Calculated properties

Within GGA-PBEsol, CoCuIn2 in P-6m2 (remark: another spin order may be lower) is found to have a magnetic moment per formula unit of 0.85 μB.

Within PBE+U, Gd2NiP2 in P63/mmc is found to have a net moment per formula unit of 14.21 μB.

Within r²SCAN+U, Ni2FeO4 in C2/m is found to have a total magnetic moment per formula unit of 4.00 μB.

Fe3Ni6Ga in Cmmm was studied in r²SCAN, where its magnetic moment equals 12.03 μB/formula unit.

MgCd4O5 in C2/m was studied in r²SCAN, where its total spin moment per formula unit equals 0.00 μB.

Within r²SCAN+rVV10, Po2S in R3m is found to have a net magnetic moment of 0.00 μB/formula unit.

Mn3Cr(PO4)6 in R3 was studied in r²SCAN+U, where its net magnetic moment equals 9.00 μB/formula unit.

EuIn2 in Imma was studied in r²SCAN, where its magnetic moment equals 7.20 μB/formula unit.